SCAN+rVV10 gives tetragonal Hf₂MnFeIr₂Al₂ (P4̄m2) a magnetic moment of 0.5 μB/atom.

r²SCAN+U gives triclinic Ti₂O₃ (P1̄) a magnetic moment of 0.0 μB/atom.

r²SCAN gives orthorhombic Rh₁₆TaW₇O₄₈ (Fmmm) a magnetic moment of 0.0 μB/atom.

r²SCAN predicts that rhombohedral BaMnF₆ (R3̄m) (remark: the magnetic order is undecided) has a magnetic moment of 0.0 μB/atom.